According to PBEsol, NiRh2 [P-3m1] (remark: another spin order may be lower) has a net magnetic moment of 0.53 μB per formula unit.
At the r2SCAN level, KP3 [P1] shows a magnetic moment per formula unit of 0.00 μB.
At the r2SCAN level, Sr3Ba4IClF12 [P-6] shows a total magnetic moment per formula unit of 0.00 μ_B.
According to r2SCAN, Ba3GeO4 [Pmn21] has a magnetic moment of 0.00 μB/formula unit.
At the PBE level, VBaS3 [Cmmm] shows a total magnetic moment of 0.00 μB per formula unit.
According to HISS, TlRuF6 [R-3m] (remark: other calculations of this phase find no net moment) has a magnetic moment of 3.00 μB per formula unit.
According to r2SCAN, BiRh2IrO6 [Cmmm] has a net moment per formula unit of 0.00 μB.
At the TPSS level, V4MnIr5 [P4/mmm] (remark: another spin order may be lower) shows a magnetic moment of 2.91 μB/formula unit.
According to LAK, Co2MoCrTi4 [P4/mmm] (remark: another spin order may be lower) has a magnetic moment of 3.45 μB/formula unit.
At the r2SCAN level, Pt4Zr3Sb4 [I-42m] shows a net magnetic moment of 0.00 μB per formula unit.
According to r²SCAN+rVV10, AlLiTe2 [P21/c] has a net magnetic moment of 0.00 μB/formula unit.
At the r2SCAN level, HfMn2Pt3Sb3 [Imm2] shows a total spin moment of 9.01 μB/formula unit.
According to HSE06, TaK3S4 [I-43m] has a total magnetization of 0.00 μB per formula unit.
According to vdW-DF3-opt2, PbGe4S5 [Amm2] has a total spin moment of 0.00 μB per formula unit.
According to r2SCAN, ScF3 [Pnma] has a total magnetic moment per formula unit of 0.00 μ_B.
At the TASK level, FeCo [P-3m1] (remark: not the ground state) shows a total magnetization of 4.62 μB per formula unit.
According to HSE06, ThCu2K2S4 [C2/m] has a total spin moment of 0.00 μB/formula unit.
According to LDA, Fe5Cr3 [Cmmm] (remark: another spin order may be lower) has a net magnetic moment of 1.14 μB/formula unit.
At the HSE06 level, CsUAuS3 [Cmcm] shows a magnetic moment per formula unit of 2.00 μB.
At the r2SCAN level, ScBiSr2O6 [P21/c] shows a total magnetic moment per formula unit of 0.00 μB.
According to PBEsol, Mn2CrSiC [Cmcm] has a magnetic moment of 0.00 μB/formula unit.
At the PBEsol+U level, beta-Mn2V2O7 [C2/m] shows a total magnetic moment per formula unit of 10.00 μ_B.
According to r²SCAN+rVV10, Tl2Se3Cl2 [P2] has a magnetic moment of 0.00 μB per formula unit.
According to r2SCAN, Tl2Ca3Cl8 [R-3m] has a net moment per formula unit of 0.00 μB.
At the PBEsol level, ZnIr4B3 [Pmmm] shows a magnetic moment of 0.00 μB per formula unit.
At the r2SCAN level, Zn2Al5P9 [I-4m2] shows a magnetic moment of 0.00 μB per formula unit.
At the r²SCAN+rVV10 level, TlInS2 [P-6m2] shows a total magnetization of 0.00 μB per formula unit.
At the r²SCAN+rVV10 level, IrO2H5Cl6 [C2/c] shows a total magnetic moment per formula unit of 0.00 μB.
According to r2SCAN, PbThTe3 [Fddd] has a magnetic moment per formula unit of 0.00 μB.
At the r²SCAN+rVV10 level, NiFe2B [I-4] shows a magnetic moment of 5.53 μB per formula unit.
At the r²SCAN+rVV10 level, Th3P4 [I-43d] shows a magnetic moment per formula unit of 0.00 μB.
According to r2SCAN, Cu3GeSe4 [Pmn21] has a total spin moment of 0.00 μB/formula unit.